{"compound": "LuAg2", "space_group": "#139", "method": "r2SCAN", "density of states at the Fermi level [per eV per atom]": 0.32}
{"compound": "YRh3Si2", "space_group": "#74", "method": "r2SCAN", "density of states at the Fermi level [per eV per atom]": 0.16}
{"compound": "TiTaB3", "space_group": "Cmcm", "method": "r2SCAN", "density of states at the Fermi level [per eV per atom]": 0.15}
{"compound": "YPt9Al2", "space_group": "#123", "method": "r2SCAN", "density of states at the Fermi level [per eV per atom]": 0.62}